When Rb$_{8}$WP$_{4}$ in Fd$\bar{3}$m is calculated with r2SCAN+rVV10, the volume of the conventional unit cell is 3880 Å³ and the number of formula units Z is 8.
We ran HSE06 on Ti$_{4}$In$_{3}$ in P6/mmm and found that its cell volume is 132.1 Å³ and its number of atoms in the cell is 7.
We ran LDA on Hg$_{3}$S$_{2}$Se in Immm and found that its cell volume is 248.5 Å³, its number of formula units Z is 2 and its volume per atom is 20.71 Å³.
When CdZnSeTe in P3m1 is calculated with Stillinger-Weber (force field), the conventional cell volume is 112.3 Å³ and the number of formula units Z is 1.
When Y$_{4}$Sb$_{3}$Bi in I4/mmm is calculated with MACE-MPA-0 (machine-learned potential), the unit cell volume is 488.6 Å³ and the number of formula units Z is 2.
We ran WC on AgHg2GaTe4 in I-42m and found that its volume of the unit cell is 522.9 Å³ and its number of atoms in the cell is 16.
We ran r2SCAN+U on NiHf$_{2}$O$_{5}$ in Cmcm and found that its volume of the unit cell is 365.4 Å³ and its number of atoms in the cell is 32.
When antimony trioxide in P$\bar{3}$m1 is calculated with PBE+D3(BJ)-ATM, the unit cell volume (5 atoms) is 71.06 Å³.
When AlB$_{3}$As$_{4}$ in Imm2 is calculated with PBE+D3(BJ), the unit cell volume (Z = 2) is 304.2 Å³.
We ran r2SCAN on Ni$_{4}$GaSi$_{7}$ in I4$_{1}$/a and found that its cell volume V is 629.3 Å³ and its number of formula units Z is 4.
When LaIn$_{8}$Ga$_{16}$Al$_{7}$O$_{48}$ in C2 is calculated with r2SCANh, the volume of the conventional unit cell (Z = 2) is 1797 Å³.
When HgMoSe2 in P-6m2 is calculated with r2SCAN+rVV10, the unit cell volume (Z = 1) is 94.36 Å³.
We ran r2SCAN on YPd$_{2}$Al in Fm$\bar{3}$m and found that its cell volume is 286.1 Å³ and its number of formula units Z is 4.
When rocksalt strontium sulfide is calculated with PBE, the unit-cell volume (8 atoms) is 222.8 Å³.
We ran rev-vdW-DF2 on K$_{2}$TaNbO$_{6}$ in R3m and found that its unit cell volume (hexagonal axes) is 392.3 Å³ and its number of formula units Z is 3.
We ran PBEsol on ZrCuSi2 in P4/nmm and found that its unit cell volume (8 atoms) is 121.2 Å³.